rubidium cobalt arsenide RbCo₂As₂ [I4/mmm] / r²SCAN / reflectivity for light of wavelength 450 nm 37 % / reflectivity for light of wavelength 550 nm 34 % / reflectivity for light of wavelength 633 nm 49 % / reflectivity for light of wavelength 650 nm 49 %
intermetallic IrPd [Pmmn] / r²SCAN / reflectivity for light of wavelength 450 nm 75 % / reflectivity for light of wavelength 550 nm 78 % / reflectivity for light of wavelength 633 nm 79 % / reflectivity for light of wavelength 650 nm 79 %
AgSeS [P2/m] / r²SCAN / reflectivity for light of wavelength 450 nm 15 % / reflectivity for light of wavelength 550 nm 11 % / reflectivity for light of wavelength 633 nm 22 % / reflectivity for light of wavelength 650 nm 29 %
titanium zinc nitride Ti₃ZnN [Cmcm] / r²SCAN / reflectivity for light of wavelength 450 nm 48 % / reflectivity for light of wavelength 550 nm 50 % / reflectivity for light of wavelength 633 nm 55 % / reflectivity for light of wavelength 650 nm 55 %
yttrium rhodium telluride Y₃RhTe [P2₁/m] / r2SCAN+rVV10 / reflectivity for light of wavelength 450 nm 38 % / reflectivity for light of wavelength 550 nm 35 % / reflectivity for light of wavelength 633 nm 38 % / reflectivity for light of wavelength 650 nm 39 %
intermetallic CaLa₂Cu [Cmcm] / r²SCAN / reflectivity for light of wavelength 450 nm 54 % / reflectivity for light of wavelength 550 nm 65 % / reflectivity for light of wavelength 633 nm 62 % / reflectivity for light of wavelength 650 nm 62 %
hafnium zirconium nitride HfZrN₂ [R-3m] / r²SCAN / reflectivity for light of wavelength 450 nm 81 % / reflectivity for light of wavelength 550 nm 91 % / reflectivity for light of wavelength 633 nm 93 % / reflectivity for light of wavelength 650 nm 94 %
intermetallic Mg₈Zr [I4/mmm] / r²SCAN / reflectivity for light of wavelength 450 nm 78 % / reflectivity for light of wavelength 550 nm 75 % / reflectivity for light of wavelength 633 nm 72 % / reflectivity for light of wavelength 650 nm 71 %
lanthanum osmium platinum bromide La₄OsPtBr₂ [P2/m] / r2SCAN+rVV10 / reflectivity for light of wavelength 450 nm 36 % / reflectivity for light of wavelength 550 nm 29 % / reflectivity for light of wavelength 633 nm 33 % / reflectivity for light of wavelength 650 nm 34 %
Sc2Rh12P7 [P-6] / r²SCAN / reflectivity for light of wavelength 450 nm 49 % / reflectivity for light of wavelength 550 nm 49 % / reflectivity for light of wavelength 633 nm 50 % / reflectivity for light of wavelength 650 nm 50 %
intermetallic CaMg₃Zn [P2₁/m] / r²SCAN / reflectivity for light of wavelength 450 nm 75 % / reflectivity for light of wavelength 550 nm 76 % / reflectivity for light of wavelength 633 nm 76 % / reflectivity for light of wavelength 650 nm 76 %
LaRu₂SiC [Cmcm] / r²SCAN / reflectivity for light of wavelength 450 nm 48 % / reflectivity for light of wavelength 550 nm 47 % / reflectivity for light of wavelength 633 nm 50 % / reflectivity for light of wavelength 650 nm 51 %
intermetallic PtAu₂ [P-3m1] / r²SCAN / reflectivity for light of wavelength 450 nm 57 % / reflectivity for light of wavelength 550 nm 63 % / reflectivity for light of wavelength 633 nm 67 % / reflectivity for light of wavelength 650 nm 68 %
palladium selenide Pd₅Se [Cmmm] / r²SCAN / reflectivity for light of wavelength 450 nm 57 % / reflectivity for light of wavelength 550 nm 63 % / reflectivity for light of wavelength 633 nm 67 % / reflectivity for light of wavelength 650 nm 67 %
Y2ScHfAs4 [P2/m] / r²SCAN / reflectivity for light of wavelength 450 nm 41 % / reflectivity for light of wavelength 550 nm 39 % / reflectivity for light of wavelength 633 nm 35 % / reflectivity for light of wavelength 650 nm 35 %
intermetallic Ta₃Nb₄Zn [P4/mmm] / r²SCAN / reflectivity for light of wavelength 450 nm 50 % / reflectivity for light of wavelength 550 nm 59 % / reflectivity for light of wavelength 633 nm 62 % / reflectivity for light of wavelength 650 nm 63 %
intermetallic Zr₃Co₂Ru [P4/mmm] / r²SCAN / reflectivity for light of wavelength 450 nm 50 % / reflectivity for light of wavelength 550 nm 48 % / reflectivity for light of wavelength 633 nm 49 % / reflectivity for light of wavelength 650 nm 49 %
intermetallic Zn₅Ga₂Al₁₂ [Immm] / r²SCAN / reflectivity for light of wavelength 450 nm 87 % / reflectivity for light of wavelength 550 nm 84 % / reflectivity for light of wavelength 633 nm 78 % / reflectivity for light of wavelength 650 nm 77 %
Ba3BiSn2O9 [P-3m1] / r²SCAN / reflectivity for light of wavelength 450 nm 17 % / reflectivity for light of wavelength 550 nm 16 % / reflectivity for light of wavelength 633 nm 13 % / reflectivity for light of wavelength 650 nm 12 %
lanthanum silicide La₃Si₄ [Immm] / r²SCAN / reflectivity for light of wavelength 450 nm 37 % / reflectivity for light of wavelength 550 nm 48 % / reflectivity for light of wavelength 633 nm 49 % / reflectivity for light of wavelength 650 nm 49 %
intermetallic SrPdAuAl₂ [P4/nmm] / r²SCAN / reflectivity for light of wavelength 450 nm 68 % / reflectivity for light of wavelength 550 nm 74 % / reflectivity for light of wavelength 633 nm 74 % / reflectivity for light of wavelength 650 nm 74 %
lanthanum nitride La₃N₂ [P-3m1] / r2SCAN+rVV10 / reflectivity for light of wavelength 450 nm 22 % / reflectivity for light of wavelength 550 nm 21 % / reflectivity for light of wavelength 633 nm 38 % / reflectivity for light of wavelength 650 nm 40 %
Ti₆C₄Bi [Cmcm] / r²SCAN / reflectivity for light of wavelength 450 nm 47 % / reflectivity for light of wavelength 550 nm 46 % / reflectivity for light of wavelength 633 nm 46 % / reflectivity for light of wavelength 650 nm 47 %
YAuO [P4/nmm] / r²SCAN / reflectivity for light of wavelength 450 nm 48 % / reflectivity for light of wavelength 550 nm 55 % / reflectivity for light of wavelength 633 nm 51 % / reflectivity for light of wavelength 650 nm 50 %